Sc3CuSi3 (space group C2/m) was studied in ab initio molecular dynamics (r2SCAN, at a learned potential's melting point), where its melting enthalpy ΔHm from first-principles molecular dynamics equals 238.0 kJ/mol, its solid-to-liquid volumetric change at the melting point equals 8.5 %, its solid-phase volume Vs at the calculated Tm (AIMD) equals 18.24 A^3/atom, its AIMD liquid density at the calculated melting point equals 3.39 g/cm³, its average atomic diffusion coefficient in the melt at the calculated melting point (AIMD) equals 2.6 10⁻⁵ cm²/s and its N(EF) of the liquid at the calculated Tm (AIMD) equals 0.63 per eV and atom.

LaRh2Ga2 (space group P4/nmm) was studied in ab initio molecular dynamics (r2SCAN, at a learned potential's melting point), where its melting enthalpy ΔHm from first-principles molecular dynamics equals 123.5 kJ/mol, its solid-to-liquid volumetric change at the melting point equals 4.6 %, its solid-phase volume Vs at the calculated Tm (AIMD) equals 19.78 A^3/atom, its AIMD liquid density at the calculated melting point equals 7.77 g/cm³, its average atomic diffusion coefficient in the melt at the calculated melting point (AIMD) equals 1.5 10⁻⁵ cm²/s and its N(EF) of the liquid at the calculated Tm (AIMD) equals 0.54 per eV and atom.